DFT results

We ran r2SCAN meta-GGA on RhCu₂Se₄ (P2/m, #10) and found that its unscreened plasma energy of free electrons is 2.79 eV, its least unscreened plasma energy over polarisations is 2.39 eV, its lowest plasmon is 19.51 eV, its sunlight absorbed by an opaque piece is 57 %, its daylight through a 10 nm film is 30 % and its width of hyperbolic range is 0.00 eV.
When Ca₃C₃Se (P6̄m2, #187) is calculated with r2SCAN meta-GGA, the electron density of states mass is 3.9 m_e, the effective density of conduction states at 300 K is 2e+20 per cm³, the distance to the next conduction band is 0.83 eV, the hole mass is 0.84 m_e, the hole density of states mass is 1.3 m_e and the effective density of valence states at 300 K is 3.5e+19 per cm³.
When Ce3CmV4O16 (C222) is calculated with r2SCAN+U, the electrons per atom (filled shells, Cm 5f) is 7.1, the band centre from the valence band top (filled shells, Cm 5f) is -2.81 eV, the electrons per atom (filled shells, V 3d) is 2.9, the band centre from the valence band top (filled shells, V 3d) is -5.82 eV, the electrons per atom (filled shells, O 2p) is 4.7 and the band centre from the valence band top (filled shells, O 2p) is -4.81 eV.
We ran r2SCAN+rVV10 on C₁₂H₁₆Cl₂CuN₄O₄ (P2₁/c, #14) and found that its distance to the next valence band of its spin is 0.00 eV and its distance to the valence top of the other spin is 0.31 eV.
We ran HSE06 hybrid DFT on Gd₂C (R3̄m, #166) (under uniaxial strain of -1% in the [0001] direction) and found that its volume is 23.8 Å³/atom.
We ran r2SCAN meta-GGA on BaGeTeO₆ (P6̄c2, #188) and found that its mean electron effective mass is 0.50 m_e.
We ran r2SCAN+rVV10 on Pm-3m NbRh3(100) on Im-3 IrAs3(100) and found that its shortest distance across is 2.31 Å and its interface dipole is -0.39 eV.
We ran dielectric-dependent PBE0 on an a-BeO/SiGe gate stack (remark: a learned potential made the glass; this method failed its lab check) and found that its calculated insulator gap is 8.335 eV.
When BiGaO₄ (Cmmm, #65) is calculated with mTASK, the hole mass (harmonic mean over directions) is 1.460 m_e.
When SnCu₄Ag (F4̄3m, #216) is calculated with GGA-PBEsol (remark: without LO-TO splitting), the highest zone-center phonon frequency is 319 cm-1.
We ran r2SCAN+rVV10 on Ir₆TaEr (P4/mmm, #123) (partner: Cu(001), face: (0 0 1)) and found that its work of adhesion to Cu(001) by r2SCAN+rVV10 is 4.09 J/m² and its wetting ratio with Cu(001) by r2SCAN+rVV10 is 1.00.
We ran r2SCAN+rVV10 on ZnLiRbTe₂ (I4̄m2, #119) and found that its hole mass (in the ab plane) is 0.69 m_e and its hole mass (along c) is 3.9 m_e.